DFT results

Task: estimate the DFT-PBEsol result for CaSiF6 in R-3.
Answer: unit cell volume (hexagonal axes) 336.3 Å³ and number of atoms in the cell 24

Task: estimate the r2SCAN+rVV10 result for PbSe in No. 194.
Answer: unit cell volume (8 atoms) 232.3 Å³

Task: estimate the SCAN result for TiCu in P-6m2.
Answer: unit-cell volume (2 atoms) 28.02 Å³

Q: What does DFT-PBE give for LiMgRh2B in No. 127?
A: The cell volume (20 atoms) is 258.4 Å³ and the volume per atom is 12.92 Å³.

Task: estimate the PET-OMat-S+D3(BJ) (machine-learned potential) result for 3R-CuInO2.
Answer: unit cell volume (hexagonal axes) 166.9 Å³, number of atoms in the cell 12 and volume per atom 13.91 Å³

Q: What does rev-vdW-DF2 give for Zr2GePTe2 in No. 115 (remark: doubtful: two programs disagree under rev-vdW-DF2)?
A: The conventional cell volume is 137.0 Å³ and the number of atoms in the cell is 6.

Q: What does DFT-PBEsol give for In3AlPAs3 in No. 8?
A: The unit cell volume is 416.3 Å³, the number of formula units Z is 2 and the volume per atom is 26.02 Å³.

Task: estimate the MACE-MPA-0 (machine-learned potential) result for TaWCrN3 in No. 174.
Answer: cell volume 61.14 Å³, number of atoms in the cell 6 and volume per atom 10.19 Å³

Q: What does WC give for MgYAu2 in P63/mmc?
A: The unit cell volume is 163.4 Å³ and the number of atoms in the cell is 8.

Task: estimate the r2SCAN+rVV10 result for NaCl-type BaPo.
Answer: unit cell volume 365.2 Å³ and number of formula units Z 4

Q: What does SOGGA give for Nb6RhGa in No. 200?
A: The volume of the conventional unit cell (8 atoms) is 132.3 Å³.

Task: estimate the DFT-r2SCAN result for Ti8N2H in No. 12.
Answer: cell volume V (22 atoms) 289.7 Å³ and volume per atom 13.17 Å³